Calculated properties

Within PET-OMAD-S (machine-learned potential), MgCd2SeTe2 in C2, No. 5 is found to have a cell volume V of 337.9 Å³ and a number of formula units Z of 2.
CdPbSi2O7 in C2, No. 5 was studied in PBE, where its cell volume V (Z = 2) equals 287.6 Å³.